First-principles data

At the AMSET (on r2SCAN's bands) level, anticotunnite Cs2Se (wavelength: 230, thickness: 2000, diameter: 80, bias: 5, gap: HSE06, bands: semilocal) shows an electron mobility in the photodiode of 24.0 cm²/(V s) and a μh (photodiode) of 1.3 cm²/(V s).